- trigonal SrPtTeO6 (P312, trigonal): hybrid DFT (HSE06) cell volume (9 atoms) 127.5 Å³
- tetragonal Al5P3As2 (I-4m2, tetragonal): DFT (PBE) cell volume 437.8 Å³, number of formula units Z 2
- tetragonal Ca2SnPF3 (P4/nmm, tetragonal): DFT (r2SCAN) cell volume 253.1 Å³, number of atoms in the cell 14
- hexagonal ZnIn2SnO6 (P-6m2, hexagonal): DFT (r2SCAN) cell volume 127.5 Å³, number of atoms in the cell 10, volume per atom 12.75 Å³
- cubic HfV2O7 (Pa-3, cubic): r²SCAN+U cell volume (40 atoms) 699.2 Å³
- Mg2C (Fm-3m): SCAN+rVV10 cell volume (12 atoms) 157.2 Å³
- orthorhombic Cs2CrO4 (Pnma, orthorhombic): BLYP cell volume 670.0 Å³, number of formula units Z 4
- orthorhombic HfGe2SiO8 (Cmm2, orthorhombic): PET-OMat-S (machine-learned potential) cell volume (24 atoms) 241.4 Å³, volume per atom 10.06 Å³
- monoclinic InGa2AlSb2As2 (Cm, monoclinic): DFT (r2SCAN) cell volume (16 atoms) 435.9 Å³, volume per atom 27.24 Å³
- tetragonal Cu2NiI4 (I-42m, tetragonal): DFT (PBEsol) cell volume 393.1 Å³, number of atoms in the cell 14
- rhombohedral Sc6CrO12 (R-3, rhombohedral): DFT (r2SCAN) cell volume (hexagonal axes) 623.6 Å³, number of formula units Z 3
- orthorhombic TaO2Br (Cmcm, orthorhombic): hybrid DFT (HSE06) cell volume 302.6 Å³, number of formula units Z 4
- Pd4Te (P-421c): DFT-LDA cell volume (Z = 2) 162.1 Å³
- Hf3ZrMo6Cr2 (R3m): hybrid DFT (HSE06) cell volume (hexagonal axes, 36 atoms) 613.5 Å³
- tetragonal MgHfGa2 (P4/mmm, tetragonal): hybrid DFT (HSE06) cell volume (Z = 1) 70.35 Å³, volume per atom 17.59 Å³
- monoclinic PtPdGeSi (Cm, monoclinic): DFT (PBEsol) cell volume (Z = 8) 491.3 Å³
- orthorhombic Sr2Ag2Al (Immm, orthorhombic): hybrid DFT (HSE06) cell volume 278.8 Å³, number of formula units Z 2, volume per atom 27.88 Å³
- tetragonal Pb4S2SeTe (I-4m2, tetragonal): MS-B86bl cell volume 474.8 Å³, number of formula units Z 2, volume per atom 29.67 Å³
- monoclinic In2WO5(O2) (P2_1/c, monoclinic): r²SCAN+rVV10 cell volume (40 atoms) 468.0 Å³
- monoclinic ScB2N3 (C2/m, monoclinic): rev-vdW-DF2 cell volume 260.1 Å³, number of atoms in the cell 24
- orthorhombic Hf5Mo (Cmmm, orthorhombic): SevenNet-0 (machine-learned potential) cell volume (Z = 2) 252.8 Å³, volume per atom 21.07 Å³
- Fe2Co (Fd-3m): DFT (r2SCAN) (remark: doubtful) cell volume (24 atoms) 291.1 Å³
- orthorhombic Lu2ZnNi2 (Immm, orthorhombic): DFT (r2SCAN) cell volume 171.1 Å³, number of formula units Z 2
- hexagonal Rb2USi3O9 (P6_3/m, hexagonal): r²SCAN+U cell volume 480.9 Å³, number of formula units Z 2
- hexagonal SrLiBi (P-6m2, hexagonal): MS-PBEl cell volume (3 atoms) 93.21 Å³
- monoclinic Cu2SnTaTe5 (P2/c, monoclinic): r²SCAN+rVV10 cell volume 2065 Å³, number of formula units Z 8, volume per atom 28.68 Å³
- monoclinic Be2Co4Al2O11 (C2/c, monoclinic): DFT (PBEsol) cell volume 646.0 Å³, number of formula units Z 4
- tetragonal BeZn2CdSe4 (P-42m, tetragonal): DFT (PBEsol) cell volume 177.4 Å³, number of atoms in the cell 8
- monoclinic Rb2Au2Se3 (C2/c, monoclinic): r²SCAN+rVV10 cell volume 858.8 Å³, number of formula units Z 4
- Mo: DFT (PBEsol) cell volume 30.67 Å³, number of atoms in the cell 2
- tetragonal Au2Cu3 (I4/mmm, tetragonal): BEEF-vdW cell volume (10 atoms) 148.6 Å³
- orthorhombic Ta2S5 (Cmmm, orthorhombic): DFT-LDA cell volume 321.8 Å³, number of atoms in the cell 14